{"formula": "ZrPd6Ga", "sg": "Amm2, #38", "xc": "r2SCAN", "volume of the conventional unit cell [Å³]": 737.7, "number of formula units Z": 6}
{"formula": "Y2O3", "sg": "R-3c, #167", "xc": "HSEsol", "volume of the conventional unit cell (hexagonal axes, 30 atoms) [Å³]": 424.4}
{"formula": "fcc Au", "xc": "PBEsol", "volume of the conventional unit cell [Å³]": 69.05, "number of atoms in the cell": 4}
{"formula": "Rb3HCl2", "sg": "P-3m1, #164", "xc": "PBEsol", "volume of the conventional unit cell [Å³]": 193.8, "number of atoms in the cell": 6}
{"formula": "Sr2PdO3", "sg": "Immm", "xc": "PBEsol", "volume of the conventional unit cell [Å³]": 178.1, "number of formula units Z": 2}
{"formula": "CaPd4SnP2", "sg": "P4/mmm, #123", "xc": "r2SCAN", "volume of the conventional unit cell (8 atoms) [Å³]": 141.4}
{"formula": "ZrTa2Fe3", "sg": "P4/mmm, #123", "xc": "AM05", "volume of the conventional unit cell (6 atoms) [Å³]": 85.76, "volume per atom [Å³]": 14.29}
{"formula": "Li3Tl", "sg": "Fm-3m, #225", "xc": "HISS", "volume of the conventional unit cell [Å³]": 297.6, "number of atoms in the cell": 16}